Simulation summary

## YCo₂Ge₂ [I4/mmm]
r2SCAN results
Drude plasma frequency: 3.47 eV
r.m.s. Fermi speed: 3.88 ×10⁵ m/s
ρλ: 16.7 ×10⁻¹⁶ Ω m²
smallest intraband plasma frequency: 3.12 eV
maximum Drude plasma frequency: 4.08 eV
ρλ product along the best axis: 12.8 ×10⁻¹⁶ Ω m²

## Hf₃Zr₄TiN₈ [R3̄m]
r2SCAN results
Drude plasma frequency: 6.98 eV
r.m.s. Fermi speed: 7.91 ×10⁵ m/s
ρλ: 8.32 ×10⁻¹⁶ Ω m²
smallest intraband plasma frequency: 6.81 eV
maximum Drude plasma frequency: 7.07 eV
ρλ product along the best axis: 8.19 ×10⁻¹⁶ Ω m²

## Sc₆CoZn₃ [P2₁/m]
r2SCAN results
Drude plasma frequency: 1.48 eV
r.m.s. Fermi speed: 1.60 ×10⁵ m/s
ρλ: 40.2 ×10⁻¹⁶ Ω m²
smallest intraband plasma frequency: 1.32 eV
maximum Drude plasma frequency: 1.62 eV
ρλ product along the best axis: 34.0 ×10⁻¹⁶ Ω m²

## NbMoPt₆ [Pmm2]
r2SCAN results
Drude plasma frequency: 3.31 eV
r.m.s. Fermi speed: 3.43 ×10⁵ m/s
ρλ: 17.2 ×10⁻¹⁶ Ω m²
smallest intraband plasma frequency: 1.98 eV
maximum Drude plasma frequency: 4.40 eV
ρλ product along the best axis: 10.1 ×10⁻¹⁶ Ω m²

## YAu₄Al₂ [Pnma]
r2SCAN results
Drude plasma frequency: 3.93 eV
r.m.s. Fermi speed: 5.24 ×10⁵ m/s
ρλ: 18.0 ×10⁻¹⁶ Ω m²
smallest intraband plasma frequency: 2.74 eV
maximum Drude plasma frequency: 4.93 eV
ρλ product along the best axis: 12.2 ×10⁻¹⁶ Ω m²

## Ba2RhCu [P63/mmc]
r2SCAN+rVV10 results
Drude plasma frequency: 2.05 eV
r.m.s. Fermi speed: 4.24 ×10⁵ m/s
ρλ: 52.3 ×10⁻¹⁶ Ω m²
smallest intraband plasma frequency: 1.76 eV
maximum Drude plasma frequency: 2.51 eV
ρλ product along the best axis: 35.9 ×10⁻¹⁶ Ω m²

## Cu₂Sb [C2/m]
r2SCAN+rVV10 results
Drude plasma frequency: 6.06 eV
r.m.s. Fermi speed: 8.75 ×10⁵ m/s
ρλ: 12.4 ×10⁻¹⁶ Ω m²
smallest intraband plasma frequency: 5.23 eV
maximum Drude plasma frequency: 6.48 eV
ρλ product along the best axis: 11.1 ×10⁻¹⁶ Ω m²